Computed values

Mn-Fe-Ni compound MnFe2Ni3 (C2/m) / PET-OMat-S (machine-learned potential) / unit cell volume: 274.2 Å³ / number of atoms in the cell: 24
CsICl4 (C2/c) / r2SCAN+rVV10 / unit cell volume (Z = 4): 784.8 Å³ / volume per atom: 32.70 Å³
Cd16MnSi15N32 (P1) / DFT-r2SCAN / unit cell volume (Z = 1): 764.2 Å³
hafnium tungsten titanium silicide (HfWTi2Si4) (Pm) / PET-MAD-S 1.6 (machine-learned potential) / unit cell volume: 119.9 Å³ / number of atoms in the cell: 8